With r²SCAN, we obtain for NaLuMg6S8 (space group R3m) a lattice thermal conductivity along a at 300 K by the Boltzmann equation in r2SCAN of 11.01 W/(m K), a lattice thermal conductivity along b at 300 K by the Boltzmann equation in r2SCAN of 11.01 W/(m K), a lattice thermal conductivity along c at 300 K by the Boltzmann equation in r2SCAN of 1.86 W/(m K), a free path beyond which half of the heat is carried at 300 K by the Boltzmann equation in r2SCAN of 27.4 nm, a mean lattice thermal conductivity with one isotope of each element at 300 K by the Boltzmann equation in r2SCAN of 8.22 W/(m K) and a share of the heat-carrying phonons' scattering that is by four-phonon collisions at 300 K by the Boltzmann equation in r2SCAN of 15.6 %.
Calculations on filled skutterudite CeRu4As12 with r²SCAN (remark: without scattering by electrons or spins; metallic, and in good metals electrons carry most of the heat; the lattice part leaves out scattering by electrons, so may be too high) yield a lattice thermal conductivity along a at 300 K by the Boltzmann equation in r2SCAN of 6.58 W/(m K), a lattice thermal conductivity along b at 300 K by the Boltzmann equation in r2SCAN of 6.58 W/(m K), a lattice thermal conductivity along c at 300 K by the Boltzmann equation in r2SCAN of 6.58 W/(m K), a mean lattice thermal conductivity with one isotope of each element at 300 K by the Boltzmann equation in r2SCAN of 6.70 W/(m K) and a lattice thermal conductivity in its best direction at 300 K by the Boltzmann equation in r2SCAN of 6.58 W/(m K).
With r²SCAN, we obtain for Mg2OSe (space group Pmmn) a lattice thermal conductivity along a at 300 K by the Boltzmann equation in r2SCAN of 6.46 W/(m K), a lattice thermal conductivity along b at 300 K by the Boltzmann equation in r2SCAN of 11.10 W/(m K), a lattice thermal conductivity along c at 300 K by the Boltzmann equation in r2SCAN of 5.61 W/(m K), a free path beyond which half of the heat is carried at 300 K by the Boltzmann equation in r2SCAN of 15.1 nm, a mean lattice thermal conductivity with one isotope of each element at 300 K by the Boltzmann equation in r2SCAN of 7.96 W/(m K) and a share of the heat-carrying phonons' scattering that is by four-phonon collisions at 300 K by the Boltzmann equation in r2SCAN of 8.5 %.
With r2SCAN+rVV10, we obtain for CaGa2P2 (space group P63/mmc) a lattice thermal conductivity along a at 300 K by the Boltzmann equation in r2SCAN of 11.49 W/(m K), a lattice thermal conductivity along b at 300 K by the Boltzmann equation in r2SCAN of 11.49 W/(m K), a lattice thermal conductivity along c at 300 K by the Boltzmann equation in r2SCAN of 8.33 W/(m K), a free path beyond which half of the heat is carried at 300 K by the Boltzmann equation in r2SCAN of 51.5 nm, a mean lattice thermal conductivity with one isotope of each element at 300 K by the Boltzmann equation in r2SCAN of 10.70 W/(m K) and a share of the heat-carrying phonons' scattering that is by four-phonon collisions at 300 K by the Boltzmann equation in r2SCAN of 4.8 %.
Calculations on Mg5CdS6 (space group C2/m) with r²SCAN yield a lattice thermal conductivity along a at 300 K by the Boltzmann equation in r2SCAN of 4.50 W/(m K), a lattice thermal conductivity along b at 300 K by the Boltzmann equation in r2SCAN of 4.31 W/(m K), a lattice thermal conductivity along c at 300 K by the Boltzmann equation in r2SCAN of 4.73 W/(m K), a free path beyond which half of the heat is carried at 300 K by the Boltzmann equation in r2SCAN of 23.4 nm, a mean lattice thermal conductivity with one isotope of each element at 300 K by the Boltzmann equation in r2SCAN of 4.50 W/(m K) and a share of the heat-carrying phonons' scattering that is by four-phonon collisions at 300 K by the Boltzmann equation in r2SCAN of 12.3 %.